Compound & Space group & Method & Result \\
\hline
1T'-tantalum ditelluride & C2/m & r2SCAN meta-GGA & intermediate-to-maximum principal plasma frequency ratio 0.42; total solar absorptance of a smooth, flat surface 56 %; −ε$_1$/ε$_2$ at 1550 nm 0.00; R at 1550 nm 58 %; 1550 nm reflectivity contrast between light polarizations 28 points \\
Heusler Co$_2$MnSn & - & r2SCAN meta-GGA & intermediate-to-maximum principal plasma frequency ratio 1; total solar absorptance of a smooth, flat surface 49 %; daylight transmittance at a film thickness of 10 nm 22 %; −ε$_1$/ε$_2$ at 633 nm 0.00; R at 633 nm 42 %; 633 nm reflectivity contrast between light polarizations 0 points \\
Cu$_3$SiTe$_4$ & I$\bar{4}$2m & r2SCAN+rVV10 & intermediate-to-maximum principal plasma frequency ratio 1; total solar absorptance of a smooth, flat surface 66 %; daylight transmittance at a film thickness of 200 nm 2 %; −ε$_1$/ε$_2$ at 555 nm 0.00; R at 555 nm 25 %; 555 nm reflectivity contrast between light polarizations 2 points \\
rock-salt yttrium antimonide & - & r2SCAN meta-GGA & intermediate-to-maximum principal plasma frequency ratio 1; total solar absorptance of a smooth, flat surface 60 %; daylight transmittance at a film thickness of 10 nm 35 %; −ε$_1$/ε$_2$ at 633 nm 0.00; R at 633 nm 40 %; 633 nm reflectivity contrast between light polarizations 0 points \\